DFT-r2SCAN run on YSeS (P21/c) finished: interband ε2 (0.5 eV) = 0.00, interband ε2 (0.75 eV) = 0.00, interband ε2 (1 eV) = 0.03, interband ε2 (1.25 eV) = 10, interband ε2 (1.5 eV) = 21, interband ε2 (2 eV) = 18
DFT-r2SCAN run on tetragonal CaAg₂Zn₂ (I4/mmm) finished: interband ε2 (0.5 eV) = 93, interband ε2 (0.75 eV) = 55, interband ε2 (1 eV) = 37, interband ε2 (1.25 eV) = 16, interband ε2 (1.5 eV) = 14, interband ε2 (2 eV) = 7.3
DFT-r2SCAN run on cubic SmRu₂ (Fd-3m) finished: interband ε2 (3 eV) = 15, interband ε2 (5 eV) = 10
DFT-r2SCAN run on hexagonal Pd₂Si₃ (P6₃/mmc) finished: interband ε2 (3 eV) = 15, interband ε2 (5 eV) = 6.5